First-principles data

W2S3Se (space group Cm) by PBE+D3(BJ) -> unit cell volume 432.2 Å³, number of atoms in the cell 24, volume per atom 18.01 Å³
FeNb2O7 (space group Cmmm) by r2SCAN+U+rVV10 -> conventional cell volume (20 atoms) 250.4 Å³, volume per atom 12.52 Å³
GeGaSbS4 (space group I-4m2, No. 119) by LDA -> unit cell volume (14 atoms) 284.5 Å³
BaCuSO (space group Pmmm, No. 47) by AM05 -> unit-cell volume 79.69 Å³, number of formula units Z 1, volume per atom 19.92 Å³
Mg2Ni2Ta2O9 (space group P-3c1, No. 165) by r2SCANh -> unit-cell volume (30 atoms) 316.8 Å³
AuC2N3 (space group Cmcm, No. 63) by LDA -> unit cell volume 298.3 Å³, number of formula units Z 4
TaNbTiVO8 (space group Cm, No. 8) by LDA -> unit cell volume 295.8 Å³, number of formula units Z 2
ScAu4 (space group I4/m, No. 87) by MS2 -> volume of the conventional unit cell 172.4 Å³, number of formula units Z 2, volume per atom 17.24 Å³